Simulation summary

| formula | space group | system | functional | remark | result |
|---|---|---|---|---|---|
| AgPuP₂O₈ | P1̄ | - | DFT-r2SCAN | - | m*_DOS (electrons) 11 m₀; effective DOS Nc (T = 300 K) 9.7e+20 per cm³; energy difference from the first conduction band to the next with the same spin 0.35 eV; hole effective mass mp* 9.9 m₀; valence band DOS mass 8.6 m₀; effective density of states at the valence band edge at 300 K 6.4e+20 per cm³ |
| La₃Ge₃Cl₂ | C2/m | conduction electrons | r2SCAN + spin-orbit coupling | The undoped crystal's own electrons and holes change the coefficient by 10 μV/K or more up to 10²¹ per cm³ at 300 K, up to 10²¹ at 600 K and up to 10²¹ at 900 K, and the second set's often at heavier doping and lower temperature too. Those values hang on the overlap, and on giving electrons and holes the same relaxation time. r2SCAN can close a real gap. HSE06 gives these bands no gap | maximum S²σ/τ at 300 K 0.65 ×10¹⁰ W/(m K² s); maximum S²σ/τ at 600 K 2.8 ×10¹⁰ W/(m K² s); maximum S²σ/τ at 900 K 6.8 ×10¹⁰ W/(m K² s) |
| Cs₂TiB₂O₆ | R3̄m | - | DFT-r2SCAN | - | m*_DOS (electrons) 2.5 m₀; effective DOS Nc (T = 300 K) 9.9e+19 per cm³; gap to the next-higher conduction band 0.43 eV; hole effective mass mp* 1.7 m₀; valence band DOS mass 3.4 m₀; effective density of states at the valence band edge at 300 K 1.6e+20 per cm³ |
| orthorhombic NbBiO₄ | - | - | Boltzmann equation in the hybrid HSE06 | - | wave-like tunneling fraction of κL at 300 K from the Boltzmann transport equation with HSE06 17.92 %; κL,max/κL,min at 300 K (HSE06, BTE) 1.32; lowest directional lattice thermal conductivity at 300 K from the Boltzmann transport equation with HSE06 2.50 W/(m K); average phonon linewidth-to-frequency ratio at 300 K from the Boltzmann transport equation with HSE06 3.00 %; average lattice thermal conductivity at 300 K (HSE06) 2.9 W/(m K) |